DFT results

Compound, Symmetry, Theory, Result
PdTi4Se8, R-3m, r2SCAN meta-GGA, minimum Ti–Se interatomic distance 2.56 Å; minimum Pd–Se interatomic distance 2.68 Å
Sr2Au7Ga12, "P-3, #147", r2SCAN meta-GGA, minimum Au–Ga interatomic distance 2.60 Å; minimum Sr–Au interatomic distance 3.32 Å
Mn6O7F5, P1, r²SCAN+U, minimum Mn–O interatomic distance 1.82 Å; minimum Mn–F interatomic distance 1.96 Å
PbPa2NpO8, "I-4m2, #119", r2SCAN meta-GGA, minimum Pa–O interatomic distance 2.31 Å; minimum Np–O interatomic distance 2.36 Å; minimum Pb–O interatomic distance 2.51 Å
Sc4Mn3Al16, "P4/mmm, #123", r2SCAN meta-GGA, minimum Mn–Al interatomic distance 2.35 Å; minimum Al–Al interatomic distance 2.62 Å; minimum Sc–Al interatomic distance 2.94 Å
Ti2Zn5Sn, Pbam, r2SCAN meta-GGA, minimum Zn–Zn interatomic distance 2.67 Å; minimum Ti–Zn interatomic distance 2.72 Å; minimum Ti–Sn interatomic distance 2.78 Å
Ta2SiTe4, "P21/c, #14", r²SCAN+rVV10, minimum Si–Te interatomic distance 2.71 Å; minimum Ta–Si interatomic distance 2.74 Å
Ti12Sb3Te, "Pmmm, #47", r2SCAN meta-GGA, minimum Ti–Ti interatomic distance 2.58 Å; minimum Ti–Sb interatomic distance 2.90 Å; minimum Ti–Te interatomic distance 2.91 Å
Mg2Ir2Sn, "C2/c, #15", r2SCAN meta-GGA, minimum Ir–Ir interatomic distance 2.46 Å; minimum Ir–Sn interatomic distance 2.59 Å; minimum Mg–Ir interatomic distance 2.75 Å
PaTi6Sn4, R-3m, r2SCAN meta-GGA, minimum Ti–Ti interatomic distance 2.79 Å; minimum Ti–Sn interatomic distance 2.86 Å; minimum Pa–Sn interatomic distance 3.01 Å
FeNi14Ge, "Amm2, #38", r2SCAN meta-GGA, minimum Fe–Ni interatomic distance 2.46 Å; minimum Ni–Ni interatomic distance 2.46 Å; minimum Ni–Ge interatomic distance 2.47 Å
Pb2Np3S8, "C2/m, #12", r²SCAN+rVV10, minimum Np–S interatomic distance 2.63 Å; minimum Pb–S interatomic distance 2.94 Å